{"compound": "orthorhombic ordered NbSeI₀.₅Br₀.₅", "space_group": "Imm2", "method": "r²SCAN+rVV10", "electrons per atom (filled shells, Nb 4d)": 4.1, "band centre from the valence band top (filled shells, Nb 4d) [eV]": -2.59, "electrons per atom (filled shells, Se 4p)": 4.3, "band centre from the valence band top (filled shells, Se 4p) [eV]": -3.36, "electrons per atom (filled shells, I 5p)": 5.2, "band centre from the valence band top (filled shells, I 5p) [eV]": -3.17}
{"compound": "monoclinic C₁₂H₂F₈N₂S₄", "space_group": "P2₁/c", "method": "r²SCAN+rVV10 shifted to the HSE06 gap", "onset of direct absorption at 1 per μm [eV]": 3.80, "calculated onset above band gap [eV]": 0.12, "onset of direct absorption at 10 per μm [eV]": 3.84, "direct absorption at 589 nm [per μm]": 0.00, "efficiency of an ideal solar cell 0.5 μm thick by direct absorption [%]": 0.2}
{"compound": "tetragonal PtLaSr₂", "space_group": "P4/nmm", "method": "r2SCAN meta-GGA", "field gradient Vzz (La) [×10²¹ V/m²]": 4.87, "field gradient's asymmetry (La)": 0.00, "quadrupole coupling size (La) [MHz]": 24.3, "highest NQR line (La) [MHz]": 5.20}
{"compound": "P6₃/mmc AuSn(10-10) on top of P4/mbm Nb₃B₂(111)", "method": "r²SCAN+rVV10", "work of separation [J/m²]": 3.14, "shortest distance across [Å]": 2.36, "contact potential [eV]": 0.187}